With r2SCAN+rVV10 and r2SCAN, we obtain for SnAg2BaTeS3 (P1) a largest squared electromechanical coupling factor for thickness-shear vibration of 13.1 %, a highest transverse thin-film piezoelectric coefficient e31,f of 0.99 C m⁻² and a largest piezoelectric energy harvesting (PEH) figure of merit of 5.7 GPa.